Calculated properties

## RbICl in I4/mmm
r²SCAN+rVV10 results
volume of the unit cell (Z = 4): 469.4 Å³

## SbGaO3 in Cm
HSE06 hybrid DFT results
volume of the unit cell: 132.0 Å³
number of atoms in the cell: 10

## In2Sb2B3N7 in Imm2
PET-OMat-S (machine-learned potential) results
volume of the unit cell (Z = 2): 325.8 Å³
volume per atom: 11.64 Å³

## CF5NS2 in P-1
rVV10 results
volume of the unit cell (18 atoms): 265.2 Å³
volume per atom: 14.73 Å³

## In2GaTe2Se in P-3m1
optPBE-vdW results
volume of the unit cell: 170.0 Å³
number of atoms in the cell: 6
volume per atom: 28.33 Å³

## Nb6Cr in C2/m
r²SCAN+rVV10 results
volume of the unit cell (Z = 2): 237.4 Å³

## YAgSn in F-43m
DFT (PBEsol) results
volume of the unit cell: 293.2 Å³
number of formula units Z: 4

## Na2SnS3 in Cc
r2SCAN meta-GGA results
volume of the unit cell: 643.2 Å³
number of formula units Z: 4